Calculations on ordered Ga₀.₅Al₀.₅P in Ima2, no. 46 with PBEsol yield an E_form of -0.49 eV atom⁻¹.
Calculations on C₃N₄ in P6̄m2, no. 187 with r2SCAN+rVV10 yield an E_form of 0.33 eV atom⁻¹.
With r2SCAN, we obtain for La₅Mg₄Al in P4/m, no. 83 an E_form of -0.18 eV atom⁻¹.
With PBEsol+D3(BJ), we obtain for GePbC₂ in P4̄m2, no. 115 an E_form of 0.97 eV atom⁻¹.
With r2SCAN, we obtain for HBO₂ in Pna2₁, no. 33 an E_form of -1.94 eV atom⁻¹. As measured, HBO2 (phase not stated) has a formation enthalpy of -794.25 kJ/mol (298.15 K).
Calculations on TaMoN in R3m, no. 160 with PBEsol yield an E_form of -0.60 eV atom⁻¹.
With r2SCAN+rVV10, we obtain for CuHf₂Te₆ in Pm, no. 6 an E_form of -0.62 eV atom⁻¹.
Calculations on rhombohedral CrCl3 in R-3 with r2SCAN+rVV10 yield an E_form of -1.59 eV atom⁻¹. Measurements on CrCl3 (phase not stated) find a formation enthalpy of -556.5 kJ/mol (298 K).